ScIr4B4 (space group P42/nmc); r²SCAN; unsigned quadrupole coupling constant (QCC) of B: 0.545 MHz; highest nuclear quadrupole resonance frequency of boron: 0.297 MHz
FeGeSbO<sub>6</sub> (space group #163); r2SCAN+U; unsigned quadrupole coupling constant (QCC) of O: 6.95 MHz; highest nuclear quadrupole resonance frequency of oxygen: 2.08 MHz
CaIrZnGa (space group #36); r²SCAN; unsigned quadrupole coupling constant (QCC) of Zn: 14.0 MHz; highest nuclear quadrupole resonance frequency of zinc: 4.12 MHz; gallium electric field gradient (V<sub>zz</sub>): 7.11 ×10²¹ V/m²; (V<sub>xx</sub> − V<sub>yy</sub>)/V<sub>zz</sub> at the Ga site: 0.20; unsigned quadrupole coupling constant (QCC) of Ga: 29.4 MHz; highest nuclear quadrupole resonance frequency of gallium: 14.8 MHz
LiBa3Ru2O9 (space group Cmcm); r²SCAN; unsigned quadrupole coupling constant (QCC) of Ru: 70.4 MHz; highest nuclear quadrupole resonance frequency of ruthenium: 20.7 MHz
TaAuZn<sub>2</sub> (space group #123); r²SCAN; unsigned quadrupole coupling constant (QCC) of Zn: 5.64 MHz; highest nuclear quadrupole resonance frequency of zinc: 1.69 MHz
Ca2LaAg2Al7 (space group R-3m); r²SCAN; unsigned quadrupole coupling constant (QCC) of La: 37.8 MHz; highest nuclear quadrupole resonance frequency of lanthanum: 8.09 MHz; silver electric field gradient (V<sub>zz</sub>): -4.20 ×10²¹ V/m²; (V<sub>xx</sub> − V<sub>yy</sub>)/V<sub>zz</sub> at the Ag site: 0.00
SrCrF4 (space group I4/mcm); r2SCAN+U; unsigned quadrupole coupling constant (QCC) of Cr: 3.26 MHz; highest nuclear quadrupole resonance frequency of chromium: 1.75 MHz; fluorine electric field gradient (V<sub>zz</sub>): 5.14 ×10²¹ V/m²; (V<sub>xx</sub> − V<sub>yy</sub>)/V<sub>zz</sub> at the F site: 0.37
EuAl2 (space group Fd-3m); r²SCAN; unsigned quadrupole coupling constant (QCC) of Al: 3.69 MHz; highest nuclear quadrupole resonance frequency of aluminum: 1.11 MHz
SrCaGa (space group #107); r²SCAN; unsigned quadrupole coupling constant (QCC) of Ca: 0.769 MHz; highest nuclear quadrupole resonance frequency of calcium: 0.165 MHz; gallium electric field gradient (V<sub>zz</sub>): -2.03 ×10²¹ V/m²; (V<sub>xx</sub> − V<sub>yy</sub>)/V<sub>zz</sub> at the Ga site: 0.00; unsigned quadrupole coupling constant (QCC) of Ga: 8.38 MHz; highest nuclear quadrupole resonance frequency of gallium: 4.19 MHz
La<sub>2</sub>Ir<sub>4</sub>PdGe<sub>3</sub> (space group #115); r²SCAN; unsigned quadrupole coupling constant (QCC) of Pd: 49.6 MHz; highest nuclear quadrupole resonance frequency of palladium: 14.9 MHz
CaAl<sub>2</sub>Si<sub>2</sub>O<sub>7</sub>(OH)<sub>2</sub>·H<sub>2</sub>O (space group #63); r²SCAN; unsigned quadrupole coupling constant (QCC) of Al: 5.97 MHz; highest nuclear quadrupole resonance frequency of aluminum: 1.74 MHz; silicon electric field gradient (V<sub>zz</sub>): 2.51 ×10²¹ V/m²; (V<sub>xx</sub> − V<sub>yy</sub>)/V<sub>zz</sub> at the Si site: 0.29
VNi<sub>5</sub>In (space group #123); r²SCAN; unsigned quadrupole coupling constant (QCC) of In: 257 MHz; highest nuclear quadrupole resonance frequency of indium: 42.8 MHz
Ba2MgAu3Ga4 (space group P-4m2); r²SCAN; unsigned quadrupole coupling constant (QCC) of Mg: 2.04 MHz; highest nuclear quadrupole resonance frequency of magnesium: 0.611 MHz
Cs<sub>4</sub>RbReO<sub>6</sub> (space group #12); r²SCAN; unsigned quadrupole coupling constant (QCC) of Re: 106 MHz; highest nuclear quadrupole resonance frequency of rhenium: 28.8 MHz
CsBeCrS<sub>3</sub> (space group #63); r²SCAN; unsigned quadrupole coupling constant (QCC) of Be: 0.330 MHz; highest nuclear quadrupole resonance frequency of beryllium: 0.170 MHz; chromium electric field gradient (V<sub>zz</sub>): 3.49 ×10²¹ V/m²; (V<sub>xx</sub> − V<sub>yy</sub>)/V<sub>zz</sub> at the Cr site: 0.32; unsigned quadrupole coupling constant (QCC) of Cr: 12.7 MHz; highest nuclear quadrupole resonance frequency of chromium: 6.44 MHz
Ca2MnNi3Ge4 (space group P-4m2); r²SCAN; unsigned quadrupole coupling constant (QCC) of Mn: 6.39 MHz; highest nuclear quadrupole resonance frequency of manganese: 1.73 MHz
ZrTiRh2 (space group Cmcm); r²SCAN; unsigned quadrupole coupling constant (QCC) of Ti: 11.1 MHz; highest nuclear quadrupole resonance frequency of titanium: 2.38 MHz
CrSbF<sub>4</sub> (space group #31); r2SCAN+U; unsigned quadrupole coupling constant (QCC) of Sb: 1035 MHz; highest nuclear quadrupole resonance frequency of antimony: 303 MHz
Cr<sub>2</sub>TaS<sub>6</sub> (space group #12); r2SCAN+rVV10; unsigned quadrupole coupling constant (QCC) of Ta: 1081 MHz; highest nuclear quadrupole resonance frequency of tantalum: 223 MHz
K<sub>2</sub>CaCdBi<sub>2</sub> (space group #72); r2SCAN+rVV10; unsigned quadrupole coupling constant (QCC) of Bi: 450 MHz; highest nuclear quadrupole resonance frequency of bismuth: 72.3 MHz
Rb2AuAs (space group Cmcm); r2SCAN+rVV10; unsigned quadrupole coupling constant (QCC) of As: 77.0 MHz; highest nuclear quadrupole resonance frequency of arsenic: 38.5 MHz
MoB (space group I41/amd); r²SCAN; unsigned quadrupole coupling constant (QCC) of B: 0.267 MHz; highest nuclear quadrupole resonance frequency of boron: 0.134 MHz
RbLuFeS<sub>3</sub> (space group #11); r2SCAN+rVV10; unsigned quadrupole coupling constant (QCC) of Lu: 614 MHz; highest nuclear quadrupole resonance frequency of lutetium: 130 MHz; iron electric field gradient (V<sub>zz</sub>): 6.04 ×10²¹ V/m²; (V<sub>xx</sub> − V<sub>yy</sub>)/V<sub>zz</sub> at the Fe site: 0.98
HfNb<sub>2</sub>Be<sub>9</sub> (space group #166); r²SCAN; unsigned quadrupole coupling constant (QCC) of Nb: 33.2 MHz; highest nuclear quadrupole resonance frequency of niobium: 5.53 MHz